Simulation summary

1. Sn₄AgNi₂ in R3̄m: r2SCAN volume of the unit cell (hexagonal axes, 21 atoms) 416.4 Å³, volume per atom 19.83 Å³
2. CuAu3GaAl in P21/m: r2SCAN cell volume V (12 atoms) 193.4 Å³